DFT results

crystal, space group, theory, depth of absorption at 30.4 nm by TDDFT [nm], depth of absorption at 58.4 nm by TDDFT [nm], reflectance at 30.4 nm by TDDFT [%], reflectance at 58.4 nm by TDDFT [%]
C₂MoTc₂, P6₃/mmc, r2SCAN, 15.4, 4.9, 0.63, 32.3